Calculated properties

Task: estimate the r2SCAN result for tetragonal manganese nickel copper nitride (MnNi2CuN) (space group P4/mmm, #123).
Answer: ε2 at 0.5 eV excluding the intraband (Drude) term 57, ε2 at 0.75 eV excluding the intraband (Drude) term 34, ε2 at 1 eV excluding the intraband (Drude) term 22, ε2 at 1.25 eV excluding the intraband (Drude) term 22, ε2 at 1.5 eV excluding the intraband (Drude) term 18 and ε2 at 2 eV excluding the intraband (Drude) term 20